First-principles data

| Formula | Space group | System | Method | Remark | Result |
|---|---|---|---|---|---|
| Sn₂Ni₃Mg₂ | R3m, No. 160 | - | r2SCAN | - | real part of the relative permittivity at 633 nm -3.0; imaginary part of the relative permittivity at 633 nm 9.3 |
| Cu₃Si | P6₃/mmc, No. 194 | - | BEEF-vdW | - | electronic DOS in a window of about ±0.2 eV centered on the Fermi energy 0.264 states/eV per atom |
| wulfenite (PbMoO4) | I41/a | - | r2SCAN | - | phonon contribution to the Helmholtz free energy (T = 50 K) 60 meV per atom; phonon contribution to the Helmholtz free energy (T = 100 K) 57 meV per atom; phonon contribution to the Helmholtz free energy (T = 200 K) 41 meV per atom; phonon contribution to the Helmholtz free energy (T = 298 K) 17 meV per atom; phonon contribution to the Helmholtz free energy (T = 600 K) -93 meV per atom; phonon contribution to the Helmholtz free energy (T = 1000 K) -294 meV per atom |
| Rh₄CaSb₂ | P4₂/mnm, No. 136 | - | r2SCAN | - | calculated fundamental gap including spin–orbit effects 0.00 eV |
| RbBS₂ | R-3c, No. 167 | positive charge carriers (holes) | r²SCAN + SOC | - | maximum power factor divided by relaxation time at 300 K 5.2 ×10¹⁰ W/(m K² s); maximum power factor divided by relaxation time at 600 K 7.5 ×10¹⁰ W/(m K² s); maximum power factor divided by relaxation time at 900 K 7.9 ×10¹⁰ W/(m K² s) |
| a-InGaZnO4 | - | P_O | HSE06 | this method missed its lab check; a learned potential made the glass; often inside a band | σ[ε_vert(0→-1) − E_VBM] over sites 0.55 eV |
| AlGaP₂ | P-4m2, No. 115 | - | r²SCAN + SOC | - | thermoelectric power of the undoped crystal parallel to the a axis at 900 K -68 μV K⁻¹; undoped thermopower at 900 K with ∇T along c -142 μV K⁻¹ |
| NpO₂H₂Cl | P2₁/m, No. 11 | - | r2SCAN | - | conduction-band effective mass 40.00 m_e |
| Pd₈Cr | I4/mmm, No. 139 | (100) surface plane, 8.2 Å thick film | PBEsol+DMFT | not the ground state | max. long-lived d moment (PM state) 4.358 μ_B; maximum instantaneous local moment of a d shell 4.441 μ_B |
| Sc₈Te | I4/mmm, No. 139 | - | r2SCAN | - | imaginary part of the dielectric constant due to interband transitions at 0.5 eV 76; imaginary part of the dielectric constant due to interband transitions at 0.75 eV 46; imaginary part of the dielectric constant due to interband transitions at 1 eV 35; imaginary part of the dielectric constant due to interband transitions at 1.25 eV 24; imaginary part of the dielectric constant due to interband transitions at 1.5 eV 18; imaginary part of the dielectric constant due to interband transitions at 2 eV 14 |
| AgAl₀.₇₆₇Ga₀.₂₃₃O₂ | R-3m, No. 166 | random-alloy phase | r2SCAN | - | formation energy per atom -2.0 eV/atom |
| Ga₂MnV₃C₂ | P3m1, No. 156 | - | r2SCAN | - | shortest Mn–C bond length 2.00 angstrom; shortest V–C bond length 2.00 angstrom; shortest Mn–Ga bond length 2.67 angstrom; shortest V–Ga bond length 2.68 angstrom |